formula; symmetry; theory; result
tetragonal MgInAlO4; P4122; r²SCAN; "mean phonon frequency ⟨ω⟩ for Mg atoms 347 cm^-1; mean phonon frequency ⟨ω⟩ for In atoms 178 cm^-1; mean phonon frequency ⟨ω⟩ for Al atoms 411 cm^-1; mean phonon frequency ⟨ω⟩ for O atoms 481 cm^-1"
rhombohedral SrAl2Sb2; R-3m; r2SCAN+rVV10; "mean phonon frequency ⟨ω⟩ for Sr atoms 104 cm^-1; mean phonon frequency ⟨ω⟩ for Al atoms 252 cm^-1; mean phonon frequency ⟨ω⟩ for Sb atoms 110 cm^-1"